Cs2O (space group P42/mnm); PBEsol+D3(BJ); cell volume (Z = 2) 188.3 Å³
BaSrO2 (space group Fd-3m); r²SCAN; cell volume 1227 Å³; number of formula units Z 16
cubic VRuSi (space group F-43m); GGA-PBE; cell volume (Z = 4) 187.3 Å³; volume per atom 15.61 Å³
LiMnPO4 (space group Pnma); SevenNet-0 (machine-learned potential) (remark: not the ground state); cell volume (28 atoms) 313.3 Å³; volume per atom 11.19 Å³